Computed values

r2SCAN gives orthorhombic Pd₄PtFeMn₂ [#25] (remark: not the ground state) a unit cell volume of 117.8 Å³ and a number of formula units Z of 1.
r2SCAN predicts that tetragonal Ga₂MgLa₃ [#123] has a unit cell volume of 170.5 Å³, a number of formula units Z of 1 and a volume per atom of 28.42 Å³.
r2SCAN+rVV10 gives triclinic ZrScAg₃Te₅ [#2] a unit cell volume of 2138 Å³ and a number of formula units Z of 8.
PET-OMAD-S (machine-learned potential) predicts that K2LiSb [Cmcm] has a unit cell volume (16 atoms) of 550.3 Å³.
r2SCAN gives trigonal Ni₂ScLi₃ [#156] a unit cell volume (72 atoms) of 1218 Å³ and a volume per atom of 16.92 Å³.
PET-OMAD-S (machine-learned potential) gives hexagonal Nb₂TaV₃C₆ [#174] a unit cell volume of 131.5 Å³, a number of atoms in the cell of 12 and a volume per atom of 10.96 Å³.
PBEsol predicts that tetragonal Pd₂CaGeSi [#107] has a unit cell volume of 176.6 Å³ and a number of formula units Z of 2.
r2SCAN+rVV10 gives trigonal Hf₂CN₄ [#164] a unit cell volume of 85.33 Å³ and a number of atoms in the cell of 7.
r2SCAN predicts that triclinic NbGd₃O₇ [#2] has a unit cell volume (22 atoms) of 302.3 Å³.
r2SCAN+rVV10 predicts that rhombohedral thallium antimony telluride [#166] has a unit cell volume (hexagonal axes) of 399.5 Å³ and a number of atoms in the cell of 12.
PBE gives tetragonal GaZnFeCr [#99] a unit cell volume of 53.80 Å³ and a number of atoms in the cell of 4.
HSE06 predicts that orthorhombic Al₂GaP₃ [#71] has a unit cell volume (Z = 2) of 195.0 Å³.
PBE predicts that Ti4C3N [R-3m] has a unit cell volume (hexagonal axes, Z = 3) of 242.1 Å³.
rev-vdW-DF2 gives orthorhombic Al₃Ga₂Sb₅ [#44] a unit cell volume of 602.5 Å³ and a number of formula units Z of 2.
r2SCAN predicts that tetragonal BiPd₄La₂Sb₃ [#115] has a unit cell volume (Z = 1) of 234.4 Å³.
GFN1-xTB (tight binding) gives cubic Ga₄ZnCdO₈ [#216] a unit cell volume (56 atoms) of 665.5 Å³ and a volume per atom of 11.88 Å³.
r2SCAN+rVV10 gives Na2CuSbTe4 [I-42m] a unit cell volume (Z = 2) of 553.6 Å³ and a volume per atom of 34.60 Å³.
SevenNet-0 (machine-learned potential) gives La2Pd6B [P-3m1] a unit cell volume (Z = 1) of 162.7 Å³.
PBE gives trigonal Ga₂BaH₂ [#164] a unit cell volume of 89.91 Å³ and a number of formula units Z of 1.
r2SCAN+D3(BJ)-ATM predicts that monoclinic Bi₂Lu₃La₃O₆ [#8] has a unit cell volume (Z = 2) of 553.1 Å³.
PET-OMAD-S (machine-learned potential) gives NiBi2 [C2/m] a unit cell volume (12 atoms) of 277.2 Å³ and a volume per atom of 23.10 Å³.
PBE predicts that orthorhombic Zn₃MgS₃Se [#38] has a unit cell volume of 347.9 Å³, a number of atoms in the cell of 16 and a volume per atom of 21.74 Å³.
PBEsol predicts that rhombohedral Al₅P₂As₂Sb [#160] has a unit cell volume (hexagonal axes, 30 atoms) of 689.9 Å³.
r2SCAN predicts that orthorhombic Pt₅YSi₂ [#71] has a unit cell volume of 263.4 Å³ and a number of formula units Z of 2.
LDA gives cubic AlAu₂Ti [#225] a unit cell volume of 254.2 Å³ and a number of atoms in the cell of 16.
r2SCAN+SOC gives hexagonal In₃RhIr₂Zr₃ [#189] a unit cell volume (9 atoms) of 169.1 Å³.
r2SCAN+U+rVV10 gives BiNi2TiO6 [P31c] a unit cell volume (40 atoms) of 450.4 Å³.
PET-OMat-S (machine-learned potential) predicts that Sr2ZnCd3Sn2Si2 [C2] has a unit cell volume of 504.8 Å³ and a number of formula units Z of 2.
r2SCAN gives Cs3Bi [Fm-3m] a unit cell volume (16 atoms) of 821.6 Å³.
OFR2 predicts that tetragonal V₂ZrN [#129] has a unit cell volume of 103.1 Å³ and a number of atoms in the cell of 8.
r2SCANh gives tetragonal Ti₃Zr₄Pb₈GeO₂₄ [#107] a unit cell volume (Z = 2) of 1059 Å³ and a volume per atom of 13.24 Å³.
r2SCAN predicts that rhombohedral barium bismuthate [#146] has a unit cell volume (hexagonal axes, 30 atoms) of 545.2 Å³.